First-principles data

Within r2SCAN+rVV10, Na<sub>3</sub>W<sub>2</sub>O<sub>7</sub> (Cmc2<sub>1</sub>, no. 36) is found to have an energy width ΔE of the transparent range above the lowest plasmon resonance of 2.09 eV, a hyperbolic bandwidth of 1.35 eV, a metric chroma (C*) of 13, a CIE L* of 33, a CIELAB a* of 1 and a CIELAB b* of -13.